Calculated properties

hexagonal Li4B3C5 (space group P6_3/mmc) was studied in r2SCAN, where its plasma energy in r2SCAN equals 3.41 eV, its resistivity at 300 K of a square wire 8 nm wide in r2SCAN equals 42.0 μΩ cm, its phonon-limited resistivity at 77 K by Ziman's formula in r2SCAN equals 0.22 μΩ cm, its Drude lifetime of the electrons at 300 K in r2SCAN equals 45.0 fs, its rise of the phonon-limited resistivity with temperature at 300 K equals 0.609 % per K and its ratio of the highest to the lowest resistivity by direction in r2SCAN equals 1.37.
Zr4BN3 (space group Pm-3m) was studied in r2SCAN, where its plasma energy in r2SCAN equals 5.38 eV, its resistivity at 300 K of a square wire 8 nm wide in r2SCAN equals 34.9 μΩ cm, its phonon-limited resistivity at 77 K by Ziman's formula in r2SCAN equals 2.11 μΩ cm, its Drude lifetime of the electrons at 300 K in r2SCAN equals 7.3 fs, its rise of the phonon-limited resistivity with temperature at 300 K in r2SCAN equals 0.441 % per K and its ratio of the highest to the lowest resistivity by direction in r2SCAN equals 1.00.
Ho2Pt6B (space group R-3m) was studied in r2SCAN, where its plasma energy in r2SCAN equals 3.56 eV, its resistivity at 300 K of a square wire 8 nm wide in r2SCAN equals 49.7 μΩ cm, its phonon-limited resistivity at 77 K by Ziman's formula in r2SCAN equals 7.47 μΩ cm, its Drude lifetime of the electrons at 300 K in r2SCAN equals 11.8 fs, its rise of the phonon-limited resistivity with temperature at 300 K in r2SCAN equals 0.344 % per K and its ratio of the highest to the lowest resistivity by direction in r2SCAN equals 1.71.